Simulation summary

Formula; Symmetry; System; Method; Remark; Result
CoPd₂Sb; Fm-3m, #225; double counting: fixed, bands: r2scan, kelvin: 600; r2SCAN+DMFT at 600 K with a fixed double counting; -; minimum of the magnetic-ion character at the VBM and at the CBM (DMFT, 0 if gapless or if the gap is set by a wide band) 0.00 %
HgWN2; P63/mmc; -; r2SCAN; -; "density ρ 13.08 g/cm^3; average distance from each atom to its closest neighbor 2.266 angstrom; lattice parameter a 2.961 angstrom; lattice parameter c 13.79 angstrom; mean distance between the mercury site and the 6 closest atoms 2.845 angstrom"
B₂MoRu₅Zr₂; P4/mbm, #127; -; r2SCAN; -; average volume per atom 14 Å³ per atom
beta-Mn₂O₇V₂; C2/m, #12; -; HSE06; with a line 95% as strong at 798 cm⁻¹; position of the strongest IR peak (HSE06) 680 cm-1
Fe₃Ge₄Mg₂; Fmmm, #69; -; r2SCAN; -; "EFG tensor eigenvalue Vzz for Mg -0.61 ×10²¹ V/m²; asymmetry parameter of the electric field gradient at Mg 0.91; abs(CQ) for Mg 2.92 MHz; highest ν_NQR(Mg) 0.785 MHz; EFG tensor eigenvalue Vzz for Ge -10.5 ×10²¹ V/m²; asymmetry parameter of the electric field gradient at Ge 0.16"
AlRh₄Sc₂Zn; R-3m, #166; on the lattice of Sc2Rh4ZnSn; HSEsol; -; calculated electronic band gap 0.0 eV
BaS₄Sb₂; P2₁/c, #14; -; r2SCAN+rVV10; -; "Ba 5p orbital occupancy per atom 6.0; occupied Ba 5p band center relative to the valence band maximum -12.42 eV; Sb 5s orbital occupancy per atom 1.8; occupied Sb 5s band center relative to the valence band maximum -8.19 eV; Sb 5p orbital occupancy per atom 2.4; S 3p orbital occupancy per atom 4.8"
Ni₂PtSc₄Zn; R-3m, #166; -; r2SCAN; -; "CIELAB lightness 69; redness (a*) 3; CIE b* 2; C*ab 3"
Ga₃Ge₂PtScY₂; Amm2, #38; -; r2SCAN; -; "second-order elastic constant C11 187 GPa; second-order elastic constant C12 75.1 GPa; second-order elastic constant C13 56.3 GPa; second-order elastic constant C22 132 GPa; second-order elastic constant C23 79.8 GPa; second-order elastic constant C33 114 GPa"
F₇K₃Si; P4/mbm, #127; hole carriers; r2SCAN+SOC; The holes are so heavy that they may hop rather than move in bands, which the calculation assumes; "S (600 K, doping 1e+18 cm⁻³) 884 uV/K; S (600 K, doping 1e+19 cm⁻³) 686 uV/K; S (600 K, doping 1e+20 cm⁻³) 487 uV/K; S (600 K, doping 1e+21 cm⁻³) 287 uV/K"
Ca₄IrRh; C2/c, #15; -; r2SCAN; -; resistivity × MFP, worst axis 41.7 ×10⁻¹⁶ Ω m²
NiAs-type IrSb; -; -; PBEsol+SOC; -; "a-axis resistivity at 300 K 26 uOhm cm; c-axis resistivity at 300 K 35 uOhm cm"
FeIrPdGa; F-43m; -; PBEsol; -; formation energy -0.2 eV/atom
Cd₂HgSe₃; Cc, #9; -1.5% biaxial strain in the (001) plane; r2SCAN; -; average volume per atom 29 Å³ per atom
GaLa₃Ni₃; Cmcm, #63; -; r2SCAN; -; "dNN(Ni–Ga) 2.48 angstrom; nearest-neighbour Ni–Ni distance 2.60 angstrom; dNN(La–Ni) 2.88 angstrom"
Mn₂O₆SnZr; R3, #146; -; HSE06; -; "calculated minimum direct band gap 3.83 eV; calculated band gap with SOC 3.71 eV"
Cu₂Mg₂Sc₃; Cmmm, #65; -; r2SCAN; -; "avg. Bader vol. (Sc) 16.2 Å3; avg. Bader vol. (Mg) 22.1 Å3; avg. Bader vol. (Cu) 23.5 Å3"
La4Mn3O12; C2/m; -; HSE06; -; calculated minimum direct band gap 3.58 eV
GeS₂SeY₄; P2/m, #10; -; r2SCAN; -; "mean energy of the filled selenium 4p states measured from the Fermi level -4.88 eV; S 3p orbital occupancy per atom 4.7; mean energy of the filled sulfur 3p states measured from the Fermi level -5.28 eV"
Lu2FeGa8; P4/mmm; -; r2SCAN; -; resistivity × MFP, worst axis 20.9 ×10⁻¹⁶ Ω m²
C14H8O3; C2/c; -; r2SCAN+rVV10 shifted to the HSE06 gap; -; "refractive index n for 589 nm light polarised at 31° to the c axis 1.56; 589 nm refractive index along an indicatrix axis inclined at 57° to a 2.25; index of refraction along b at a wavelength of 589 nm 2.46"
F₆HfMn; R-3, #148; -; r2SCAN+U; -; "root-mean-square displacement of manganese along the c axis at 298 K 0.097 angstrom; u_rms,⊥c(Mn, 298 K) 0.103 angstrom; root-mean-square displacement of hafnium along the c axis at 298 K 0.091 angstrom; u_rms,⊥c(Hf, 298 K) 0.097 angstrom; root-mean-square displacement of fluorine along the c axis at 298 K 0.156 angstrom; u_rms,⊥c(F, 298 K) 0.152 angstrom"
AgHf₄Zn; P4/mmm, #123; -; MACE-MPA-0 (machine-learned potential); -; "Voigt–Reuss–Hill shear modulus 50.23 GPa; E_VRH 131.8 GPa; elastic stiffness constant C11 189.6 GPa; elastic stiffness constant C12 65.22 GPa; elastic stiffness constant C13 104.2 GPa; elastic stiffness constant C33 131.4 GPa"
Na₂O₃Pd (131) surface; C2/m, #12; top layer O, then Na₂PdO; r2SCAN; -; surface energy 1.0 J m⁻²